First-principles data

## P6_3/mmc BN(0001)/P2_12_12_1 BaGeO3(001) interface
r2SCAN+rVV10 results
work of separation: 0.36 J/m²
shortest distance across: 2.67 Å
interface dipole: -0.05 eV

## Cmcm ZrSi2(010)/P4_2/nmc ZrO2(001) interface
r2SCAN+rVV10 results
remark: this method failed a lab check: work of separation
work of separation: 2.38 J/m²

## I4_1/amd Mg2NF(001)/F-43m ScPtSb(100) interface
r2SCAN+rVV10 results
work of separation: 0.957 J/m²
shortest distance across: 2.08 Å
interface dipole: -1.69 eV

## P6_3/m Ti3Se4(11-20)/Im-3m Nb(110) interface
r2SCAN+rVV10 results
work of separation: 2.12 J/m²
shortest distance across: 2.51 Å
contact potential: -0.229 eV

## P6_3/mmc MoSe2(0001)/F-43m InP(110) interface
r2SCAN+rVV10 results
work of separation: 0.273 J/m²
shortest distance across: 3.33 Å
interface dipole: -0.0505 eV

## Fm-3m ZrO2(110) on Fd-3m Ca2Nb2O7(110)
r2SCAN+rVV10 results
work of separation: 1.66 J/m²
shortest distance across: 1.87 Å
interface dipole: -0.138 eV

## P6_3mc AlN(10-10)/Pmn2_1 Cu3AsS4(110) interface
r2SCAN+rVV10 results
work of separation: 0.959 J/m²
shortest distance across: 1.96 Å
interface dipole: -0.340 eV

## Fm-3m Ag(111)/Immm LiC(101) interface
r2SCAN+rVV10 results
remark: this method failed a lab check: work of separation
work of separation: 0.471 J/m²